DFT results

PtSi64 (space group P-43m, cubic) | DFT (r2SCAN) | Pt 5d PDOS per atom integrated over occupied states: 9.2 | normalized first moment of the occupied Pt 5d projected density of states about the VBM: -4.03 eV | Si 3p PDOS per atom integrated over occupied states: 2.8 | normalized first moment of the occupied Si 3p projected density of states about the VBM: -3.82 eV
a-Si40N40O20, Ta atom occupying a Si site | hybrid DFT (HSE06) (remark: this method failed its lab check in oxides; a learned potential made the glass) | standard deviation of the (+1/0) charge transition level above the VBM across sites: 0.53 eV | standard deviation of the (0/-1) charge transition level above the VBM across sites: 0.49 eV | standard deviation of the (+1/-1) charge transition level above the VBM across sites: 0.29 eV
Ca3O6Ru (space group R-3, rhombohedral), at 600 kelvin | DFT (r2SCAN) (remark: metallic, and in good metals electrons carry most of the heat; the lattice part leaves out scattering by electrons, so may be too high) | phononic part of the thermal conductivity: 3.3 W/(m·K) | phonon thermal conductivity of the isotopically pure crystal: 3.3 W/(m·K) | κ_L at 100 nm grain size: 2.6 W/(m·K) | lattice contribution to the thermal diffusivity: 1.2 mm²/s | isochoric heat capacity per unit volume: 2.85 MJ/(m³ K) | heat-capacity-weighted relative anharmonic linewidth (% of phonon frequency): 4.1
Co3Ge5Tb2 (space group Ibam, orthorhombic) | DFT (r2SCAN) | bulk modulus B_0: 124 GPa
AuGa3La2Zn4 (space group P-4m2, tetragonal) | DFT (r2SCAN) (remark: metallic, and in good metals electrons carry most of the heat) | K/μ: 1.98 | longitudinal elastic wave velocity (v_l): 4.20 km/s | shear sound velocity: 2.31 km/s | average sound speed v_avg: 2.57 km/s | T_Debye: 283 K | minimum lattice thermal conductivity: 0.67 W/(m·K)
MgHfRh2 (space group Fm-3m) | DFT (r2SCAN) | Im ε_inter at ħω = 0.5 eV: 84 | Im ε_inter at ħω = 0.75 eV: 69 | Im ε_inter at ħω = 1 eV: 56 | Im ε_inter at ħω = 1.25 eV: 39 | Im ε_inter at ħω = 1.5 eV: 23 | Im ε_inter at ħω = 2 eV: 7.8
V2NiPt3 (space group Pmm2) | DFT (r2SCAN) | V 3d PDOS per atom integrated over occupied states: 3.8 | centroid of the occupied V 3d PDOS (E_F = 0): -2.12 eV | Ni 3d PDOS per atom integrated over occupied states: 8.8 | centroid of the occupied Ni 3d PDOS (E_F = 0): -1.72 eV | Pt 5d PDOS per atom integrated over occupied states: 8.9 | centroid of the occupied Pt 5d PDOS (E_F = 0): -4.07 eV
B6O16Si2Sr3 (space group P-1, triclinic), electron transport | HSE06 with spin–orbit coupling | absolute Seebeck coefficient S(T = 600 K) at doping level N = 1e+18 cm⁻³: -500 μV K⁻¹ | absolute Seebeck coefficient S(T = 600 K) at doping level N = 1e+19 cm⁻³: -305 μV K⁻¹ | absolute Seebeck coefficient S(T = 600 K) at doping level N = 1e+20 cm⁻³: -130 μV K⁻¹ | absolute Seebeck coefficient S(T = 600 K) at doping level N = 1e+21 cm⁻³: -57 μV K⁻¹